We ran HSE06 on LaYGaSi (Amm2) and found that its enthalpy of formation is -0.81 eV/atom. We ran LDA on WPtCu (P4/nmm) (remark: doubtful: it includes the strain energy of another functional's geometry) and found that its enthalpy of formation is -0.15 eV/atom.